According to DFT-r2SCAN, Fe3Al2B2 [Cmmm] has a mean on site force constant (Fe) of 207 N/m, a mean on site force constant (Al) of 148 N/m and a mean on site force constant (B) of 258 N/m.
At the DFT-HSE06 level, BaCdSbI [R$\bar{3}$m] shows a theoretical least direct gap of 0.74 eV, a theoretical band gap with spin-orbit coupling of 0.52 eV and a theoretical least direct gap with spin-orbit coupling of 0.52 eV.
According to DFT-r2SCAN, intermetallic BaCaMg$_2$Ni [P4/mmm] (remark: metallic, and in good metals electrons carry most of the heat) has a bulk over shear modulus of 1.67, a longitudinal sound speed of 4.10 km/s, a transverse sound speed of 2.36 km/s, a mean sound speed of 2.62 km/s, a Debye temperature of 255 K and a minimum lattice thermal conductivity of 0.52 W/(m K).
According to DFT-r2SCAN, intermetallic HfTaPd$_6$ [P6$_3$/mmc] has a plasma frequency of 2.92 eV, a rms Fermi velocity of 3.95 ×10⁵ m/s, a resistivity times mean free path of 27.1 ×10⁻¹⁶ Ω m², a lowest plasma frequency of 2.23 eV, a highest plasma frequency of 3.20 eV and a resistivity times mean free path along best axis of 21.8 ×10⁻¹⁶ Ω m².
At the DFT-HSE06 level, a nearest-neighbor Sr$_\text{Zr}$–Al$_\text{Zr}$ pair in baddeleyite (ZrO$_2$) (remark: the host may rearrange around Al_Zr–Sr_Zr(0); the host may rearrange around Sr_Zr(0)) shows a binding energy (positive if they attract) (between neutral defects) of 1.35 eV.
At the DFT-r2SCAN level, MnCr$_2$VO$_8$ (manganese chromium vanadium oxide) [Cmmm] shows a Curie temperature of 257 K and a mean field temperature of 388 K.
At the BEEF-vdW level, P$_\text{O}$ (site 1 of 2) in paramelaconite (Cu$_4$O$_3$) (1-in-12 replacement) (remark: doubtful: it includes the strain energy of another functional's geometry) shows a substitution energy of 2.42 eV.
At the DFT-r2SCAN level, Ag2CdSiS4 [I-42m] (remark: signs depend on the cell's orientation) shows a Pockels coefficient (r41) of 2.50 pm/V and a Pockels coefficient (r63) of 1.92 pm/V.